| Compound | Space group | Method | CIELAB lightness | a* | CIELAB yellow-blue coordinate b* | Chroma C* |
|---|---|---|---|---|---|---|
| Ca1 Ga3 Zn4 | P4/mmm | r2SCAN | 75 | -1 | -9 | 9 |
| Ta2 Te6 W1 | C2/m | r²SCAN+rVV10 | 69 | 0.00 | 0.00 | 0.00 |
| HfAgZn2 | Cmcm | r2SCAN | 79 | -2 | 0.00 | 2 |
| Rh2 Sr1 | P6_3/mmc | r2SCAN | 80 | 1 | 2 | 2 |
| Ca2 Pd4 Si3 Zn1 | P-4m2 | r2SCAN | 84 | 3 | 7 | 7 |
| SrAuGa4 | Cmcm | r2SCAN | 87 | -1 | 3 | 3 |
| Sc2Ni2Cu | C2/c | r2SCAN | 79 | 0.00 | 0.00 | 1 |
| NiZr2Se6 | C2/m | r²SCAN+rVV10 | 63 | -1 | 1 | 1 |
| L12 ScGa3 | - | r2SCAN | 87 | -3 | -1 | 3 |
| LaCu2SbAs | P4/nmm | r2SCAN | 77 | -2 | -1 | 2 |
| Ag1 Ca1 Cu2 In3 Y2 | Amm2 | r2SCAN | 79 | 1 | 5 | 5 |
| Zr3TaC4 | Pm-3m | r2SCAN | 69 | -2 | -1 | 3 |
| Ge2 Se3 Si1 Y6 | C2/m | r²SCAN+rVV10 | 65 | 3 | 2 | 4 |
| Al9 Mg3 Pd2 | Immm | r2SCAN | 87 | 1 | -3 | 3 |
| Ba2 Cu1 Pt3 Sn4 | P-4m2 | r2SCAN | 82 | -3 | 16 | 17 |
| Co4InSn6 | I-42m | r2SCAN | 76 | -1 | -1 | 2 |
| Ir1 La1 Sn2 | Immm | r2SCAN | 72 | -1 | 1 | 1 |
| Al2 Au2 La1 Mg1 | P-3m1 | r2SCAN | 75 | -2 | -1 | 2 |
| Ga6 Ir4 La1 | P-6m2 | r2SCAN | 81 | 0.00 | 5 | 5 |
| Au3 Ca2 Ga4 Sb1 | P-4m2 | r2SCAN | 80 | 4 | 0.00 | 4 |
| Co2 Hf8 Mn1 | C2/m | r2SCAN | 79 | 1 | -1 | 1 |
| Mo2 Nb3 Ta2 | C2/m | r2SCAN | 80 | 2 | 0.00 | 2 |
| CaLa2YAs4 | P2/m | r²SCAN+rVV10 | 59 | 0.00 | 1 | 1 |
| Nb2 Rh1 Si2 | P4/mbm | r2SCAN | 78 | 1 | 4 | 4 |